DFT results

A Be-on-B substitution in monoclinic Ga7BN8 in Cm was studied in r2SCAN with HSE06 band edges, where its transition level above valence band (0/-1) equals 0.15 eV and its transition level below conduction band (0/-1) equals 3.25 eV.
Ti6Sn2Si in P-62m was studied in r2SCAN, where its electrons per atom (filled shells, Ti 3d) equals 3.0, its band centre from the Fermi level (filled shells, Ti 3d) equals -1.29 eV, its electrons per atom (filled shells, Sn 5s) equals 1.4, its band centre from the Fermi level (filled shells, Sn 5s) equals -7.96 eV, its electrons per atom (filled shells, Sn 5p) equals 3.2 and its band centre from the Fermi level (filled shells, Sn 5p) equals -2.74 eV.
monoclinic BaHfH6 in P2/c was studied in r2SCAN, where its nearest neighbours (Hf–H) equals 1.92 Å and its nearest neighbours (Ba–H) equals 2.52 Å.
Li3BN2 in P42/mnm (at 5 GPa) was studied in PBEsol (remark: without LO-TO splitting), where its top optical phonon equals 1733 cm⁻¹.
orthorhombic BaNiAs2 in Cmcm was studied in r2SCAN, where its mean Bader basin volume (Ba) equals 24.6 Å³, its mean Bader basin volume (Ni) equals 14.0 Å³ and its mean Bader basin volume (As) equals 24.0 Å³.
orthorhombic Ag6Au5In in Immm was studied in r2SCAN, where its calculated band gap equals 0.00 eV.
Within PBEsol, Mn3BeSi4 in P4/mmm is found to have a logarithmic mean energy of the phonons that couple of 26.2 meV, a London penetration depth without defects of 83 nm, a coherence length without defects of 2274 nm and a product of λ and the phonons' mean square energy of 327 meV².
defect chalcopyrite ZnGa2Te4 was studied in r2SCAN and r2SCAN+rVV10, where its electronic permittivity equals 9.07, its ionic permittivity equals 2.55, its refractive index equals 3.01, its birefringence equals 0.024, its reflectance below the gap equals 0.251 and its electronic polarisability equals 36.6 Å³ per formula unit.
monoclinic TiVO4 in C2/m was studied in r2SCAN+U, where its mean phonon frequency (Ti) equals 310 cm-1, its mean phonon frequency (V) equals 337 cm-1 and its mean phonon frequency (O) equals 443 cm-1.
amorphous In88W12 oxide was studied in r2SCAN+rVV10 (remark: a learned potential made the glass), where its density equals 6.99 g/cm³.
MgPt in Pm-3m was studied in r2SCAN, where its absorption of a small sphere in water (400 to 700 nm) equals 20 μm²/μm³ and its absorption of a small sphere in water (700 to 1350 nm) equals 3.9 μm²/μm³.
Within r2SCAN, wurtzite HgTe in P63mc (on the lattice of CdTe) is found to have a lowest optical phonon at the zone centre (negative if imaginary) of 16.27 cm⁻¹.
Within r2SCAN, tetragonal Mn2Fe5GaN8 in I4/mmm is found to have a volume of 9.4 Å³ per atom.
Within r2SCAN+rVV10, monoclinic Ba2(CN2)BrCl in Cm is found to have a bulk over shear modulus of 3.57, a longitudinal sound speed of 3.67 km/s, a transverse sound speed of 1.66 km/s, a mean sound speed of 1.87 km/s, a Debye temperature of 189 K and a minimum lattice thermal conductivity of 0.45 W/(m K).
LiGa(SO4)2 in C2/m was studied in r2SCAN, where its nearest neighbours (S–O) equals 1.43 Å, its nearest neighbours (Ga–O) equals 1.92 Å and its nearest neighbours (Li–O) equals 1.95 Å.
Within r2SCAN, the (100) surface of C15 CaPt2 in Fd-3m (ending in 2 Pt over Ca) is found to have a work function of 4.54 eV.
Within r2SCAN, the (001) surface of Pr5In2As4 in I4/mmm (remark: on the Pr side of (001), next to Pr) is found to have a barrier to splitting gaseous H2 in r2SCAN of 0.83 eV, a barrier to splitting adsorbed H2 in r2SCAN of 0.98 eV and a transition-state energy for splitting H2 in r2SCAN of 0.83 eV.
Within HSE06, the monoclinic AgZnGaSe3(010) surface in Cm (film thickness 8.0 Å) is found to have a calculated band gap of 2.49 eV.
Within r2SCAN, Ag6PbCl8 in R-3 is found to have a calculated least direct gap with spin-orbit coupling of 2.41 eV.
the monoclinic Dy2O3(010) surface in C2/m (Dy2O3 termination above Dy2O3) was studied in r2SCAN (remark: 4f levels left out), where its filled surface states above valence top equals 0.27 eV, its empty surface states below conduction bottom equals 0.90 eV and its tensile surface stress averaged over directions equals 0.3 N/m.
orthorhombic Zr3NiIr2ZnAl2 in Amm2 was studied in r2SCAN (remark: metallic, and in good metals electrons carry most of the heat), where its electronic thermal conductivity by Wiedemann Franz at 300 K equals 16 W/(m K), its bulk over shear modulus equals 2.82, its longitudinal sound speed equals 5.11 km/s, its transverse sound speed equals 2.51 km/s, its mean sound speed equals 2.82 km/s, its Debye temperature equals 328 K and its minimum lattice thermal conductivity equals 0.86 W/(m K).
Within r2SCAN+U+rVV10, monoclinic C6H8FeKN3O10 in P2/c is found to have a largest spin moment within a sphere of 3.58 μB.
cubic ScPtZn3 in Pm-3m was studied in r2SCAN, where its unscreened plasma energy of free electrons equals 3.17 eV, its lowest plasmon equals 14.06 eV, its plasmonic quality −ε1/ε2 at 633 nm equals 0.35, its sunlight absorbed by an opaque piece equals 41 %, its daylight through a 10 nm film equals 34 % and its mean interband ε2 from 800 to 2500 nm equals 42.
Within r2SCAN, tetragonal FePd7 in I4/mmm is found to have a net moment of 0.72 μB per atom.